Calculated properties

triclinic C18H12O14Y2 (No. 2) / r2SCAN+rVV10 / hole mass (at 4° from [1−10]) 21 m_e / hole mass (at 6° from [11−1]) 36 m_e
rhombohedral BaAgZn2 (No. 166) / r2SCAN / elastic constant (C11) 89.1 GPa / elastic constant (C12) 41.2 GPa / elastic constant (C13) 20.3 GPa / elastic constant (C33) 61.9 GPa / elastic constant (C44) 4.2 GPa / elastic constant (C14) 6.2 GPa
Au3Ag2In (P2/m), (001) surface, 12.8 Å film / PBEsol (remark: doubtful: the k-mesh, or the interpolation on it, may be too coarse) / work function 4.55 eV
monoclinic Ba2Ir3O8 (No. 12) / r2SCAN / elastic constant (C11) 138 GPa / elastic constant (C12) 71.9 GPa / elastic constant (C13) 90.7 GPa / elastic constant (C22) 233 GPa / elastic constant (C23) 117 GPa / elastic constant (C33) 209 GPa
monoclinic KBiW2O8 (potassium bismuth tungstate) (No. 15) / r2SCAN / volume 13.8 Å³/atom
tetragonal Ba2InO3Cl (No. 129) / r2SCAN / shear modulus 35.8 GPa / Young's modulus 92.1 GPa / Poisson ratio 0.29 / density 5.80 g/cm³ / hydrostatic bulk modulus 69.9 GPa / universal anisotropy index 0.51
trigonal Mg2In2Te5 (No. 164) / r2SCAN+rVV10 / quadrupole coupling size (In) 167 MHz / highest NQR line (In) 27.9 MHz
orthorhombic HMnOCl (No. 36) / r2SCAN / largest spin moment on one atom 4.543 μB
tetragonal Li2Ca4SbAsO2 (No. 123), carriers: both / HSE06 / electron mass in HSE06, in the lightest direction 0.14 mₑ / electron mass in HSE06, in the heaviest direction 0.39 mₑ / assured density-of-states mass of the electrons in HSE06 0.26 mₑ / complexity factor of the electrons in HSE06 1.1 / assured complexity factor of the electrons in HSE06 1.1 / least vertical distance from the electrons' band to the next, near its edge, in HSE06 1.31 eV
Hf2TiNi2Rh2As4 (Pm) / r2SCAN / nearest neighbours (Ni–As) 2.33 Å / nearest neighbours (Rh–As) 2.44 Å / nearest neighbours (Ti–As) 2.51 Å / nearest neighbours (Hf–As) 2.75 Å
glassy Al31.2Si7.3O61.5 / r2SCAN+rVV10 (remark: a learned potential made the glass; this method failed its lab check; its conductivities tend to be low) / Allen-Feldman thermal conductivity (600 K) 1.65 W/(m K)
monoclinic Ca3Ag3Al (No. 12), (20-1) surface plane, Ca-terminated, with Ca and Ag beneath / r2SCAN / tensile surface stress averaged over directions 0.4 N/m
Ta5Co (Cmmm) / r2SCAN / mean Bader basin volume (Ta) 17.1 Å³ / mean Bader basin volume (Co) 15.5 Å³
cubic Ge(110)/cubic ThO2(110) heterointerface, lattice match 2 / r2SCAN+rVV10 with HSE06 band edges / valence offset (film less substrate) 4.27 eV / conduction offset (film less substrate) -1.09 eV
monoclinic LaRhIn (No. 12) / r2SCAN / formation energy -0.84 eV/atom
cubic Cs4TlCa3Br12 (No. 229) / r2SCAN+rVV10 / volume 36.9 Å³/atom
Co7Ni2 (Cmcm), (310) surface / r2SCAN / work function 4.74 eV
hexagonal MgPtZn4 (No. 191) / r2SCAN / permittivity at 633 nm (ε1) -15 / permittivity at 633 nm (ε2) 23
V2O3F (Amm2) / r2SCAN+U / hole mass (along c) 1.7 m_e / hole mass (along b) 2.2 m_e / hole mass (along a) 15 m_e
Zn2Ti3O8 (P4332), Dy on Zn's site / r2SCAN with HSE06 band edges (remark: further charges may be stable; 4f levels left out) / transition level above valence band (+1/0) 4.20 eV / transition level below conduction band (+1/0) 0.22 eV
hexagonal Hf2Be17 (No. 194) / r2SCAN / bulk modulus 133 GPa
Cs2CuAuCl6 (I4/mmm), (100) surface, 3.6 Å film / r2SCAN / surface electron affinity 5.04 eV
tetragonal Sr2Pt4Zn3Al (No. 115) / r2SCAN (remark: metallic, and in good metals electrons carry most of the heat) / bulk over shear modulus 3.44 / longitudinal sound speed 3.74 km/s / transverse sound speed 1.71 km/s / mean sound speed 1.93 km/s / Debye temperature 213 K / minimum lattice thermal conductivity 0.55 W/(m K)
trigonal BSe (boron monoselenide) (No. 164) / r2SCAN+rVV10 and r2SCAN / strongest infrared line 547 cm-1 / strongest infrared line's intensity 239 km/mol / total infrared intensity 241 km/mol / highest polar longitudinal frequency 606 cm-1